Calculated properties

## MgYZn2Ga (I-4m2)
LDA results
enthalpy of formation: -0.38 eV atom⁻¹